Computed values

BeCdSSe (#160)
functional: PET-MAD-S 1.6 (machine-learned potential)
unit cell volume (hexagonal axes): 252.3 Å³
number of atoms in the cell: 12

Ag₂BeCl₄ (#227)
functional: r2SCAN meta-GGA
unit cell volume (56 atoms): 1163 Å³

cesium dichloroiodide (CsICl₂) (#166)
functional: DFT (PBEsol)
unit cell volume (hexagonal axes, 12 atoms): 410.7 Å³

ZnGa₂SiN₄ (#121)
functional: r2SCAN meta-GGA
unit cell volume: 172.5 Å³
number of formula units Z: 2
volume per atom: 10.78 Å³

HfZr₅N₄ (#12)
functional: r2SCAN meta-GGA
unit cell volume: 289.4 Å³
number of atoms in the cell: 20
volume per atom: 14.47 Å³

VGeO2 (R-3m)
functional: PET-OMat-S (machine-learned potential)
unit cell volume (hexagonal axes, Z = 3): 153.7 Å³

WMoO₆ (#4)
functional: SevenNet-0 (machine-learned potential)
unit cell volume: 231.4 Å³
number of formula units Z: 2

CuAuTa₂Se₅ (#11)
functional: r²SCAN+rVV10
unit cell volume: 381.2 Å³
number of atoms in the cell: 18

Pr3MnBi5 (P63/mcm)
functional: r2SCAN meta-GGA
unit cell volume: 534.4 Å³
number of formula units Z: 2

In4Al4PNAs6 (I-42m)
functional: r2SCAN meta-GGA
unit cell volume: 748.5 Å³
number of atoms in the cell: 32
volume per atom: 23.39 Å³

CsRb2K2H5 (C2/m)
functional: HSE06 hybrid DFT
unit cell volume: 532.4 Å³
number of formula units Z: 2
volume per atom: 26.62 Å³

rhenium (Re) (#194)
functional: r2SCAN meta-GGA
unit cell volume: 58.79 Å³
number of atoms in the cell: 4